Simulation summary

non-crystalline Ge41Sb25Se34 | r2SCAN+rVV10 (remark: a learned potential made the glass; its conductivities tend to be high) | Cahill-Pohl lower limit to the thermal conductivity at 300 K: 0.37 W/(m K) | Cahill-Pohl lower limit to the thermal conductivity at high T: 0.38 W/(m K) | longitudinal sound velocity: 2.91 km s⁻¹ | vT: 1.63 km s⁻¹
LaAgAl2 in R-3m | DFT-r2SCAN | lanthanum 5d density of states at the Fermi energy per eV per lanthanum atom: 0.93 | lanthanum 4f density of states at the Fermi energy per eV per lanthanum atom: 0.081 | silver 4d density of states at the Fermi energy per eV per silver atom: 0.068 | aluminum 3p density of states at the Fermi energy per eV per aluminum atom: 0.34
Tl2ZrBr5F in I4mm | r2SCAN+rVV10 shifted to the HSE06 gap | direct optical absorption onset E_onset at 1 μm⁻¹: 3.95 eV | calculated optical absorption onset relative to Eg: 0.57 eV | direct optical absorption onset E_onset at 10 μm⁻¹: 4.21 eV | direct absorption coefficient at 589 nm: 0.00 per μm | ideal solar cell efficiency η (thickness L = 0.5 μm, direct absorption): 0.2 %
C17H14O2 in Cc | r2SCAN+rVV10 | E_f: -0.11 eV atom⁻¹
MnRu5Ga4 in P4/mmm | DFT-r2SCAN | B0: 222 GPa
PtZn4 in I4/m | DFT-r2SCAN | ρ_calc: 10.86 g/cm³ | energy relative to the most stable decomposition products: 25 meV/atom | atomization energy per atom: 2.66 eV atom⁻¹ | total DOS at the Fermi energy: 0.21 per eV per atom
ringwoodite (magnesium orthosilicate) | DFT-r2SCAN | calculated bandgap: 5.96 eV; vs experiment: Mg2SiO4 (forsterite, Pnma): optical gap = 7.5 eV (single crystal, onset of absorption, possibly excitonic, band gap may be higher, optical transmission)
ordered AuSI0.5Br0.5 in P1 | optB88-vdW | volume per atom: 27.5 Å³ per atom